tetragonal Fe<sub>3</sub>Co<sub>2</sub>NiSi<sub>2</sub> (P4<sub>2</sub>/mcm)
functional: r2SCAN meta-GGA
unit cell volume: 176.6 Å³
number of formula units Z: 2
volume per atom: 11.04 Å³

hexagonal VZrS<sub>2</sub>Te<sub>2</sub> (P-6m2)
functional: DFT-LDA
remark: doubtful
unit cell volume (6 atoms): 122.4 Å³

orthorhombic HfNbSn (Cmce)
functional: r2SCAN meta-GGA
conventional cell volume: 501.1 Å³
number of atoms in the cell: 24
volume per atom: 20.88 Å³

ferroelectric sodium nitrite
functional: DFT-LDA
unit cell volume: 96.29 Å³
number of atoms in the cell: 8

InAl3N2As2 (P3m1)
functional: PET-OMat-S (machine-learned potential)
unit cell volume (8 atoms): 144.0 Å³

MgCdInGa3O8 (R3m)
functional: SevenNet-l3i5 (machine-learned potential)
unit cell volume (hexagonal axes): 504.7 Å³
number of formula units Z: 3
volume per atom: 12.02 Å³

B20 osmium monosilicide
functional: HSE06 hybrid DFT
cell volume (Z = 4): 106.2 Å³

TiNb2Ge2 (Pmc21)
functional: r2SCAN meta-GGA
unit cell volume (10 atoms): 164.5 Å³